Calculated properties

Task: estimate the r2SCAN+rVV10 with HSE06 band edges result for I41/amd YSi2(001) on Cmc21 Ca3Ti2O7(100) (remark: this method failed a lab check: a barrier's change between two metals on one substrate).
Answer: n-SBH 0.218 eV and p-SBH 3.81 eV

Q: What does r2SCAN+SOC give for electrons in Sr2(O2)F2 (space group C2/m)?
A: The highest power factor normalised by the relaxation time at room temperature is 21 ×10¹⁰ W/(m K² s), the highest power factor normalised by the relaxation time at 600 K is 51 ×10¹⁰ W/(m K² s) and the highest power factor normalised by the relaxation time at 900 K is 71 ×10¹⁰ W/(m K² s).

Task: estimate the r²SCAN result for the (101) facet of Bi2Ti (space group Fddd).
Answer: surface energy 0.7 J/m2

Task: estimate the r2SCAN+rVV10 result for C14H12ClN5 (space group P-1).
Answer: shear modulus G 7.1 GPa, tensile modulus 18.1 GPa, Poisson's coefficient ν 0.27, D_calc 1.48 g/cm^3, K 11.6 GPa and universal anisotropy 1.8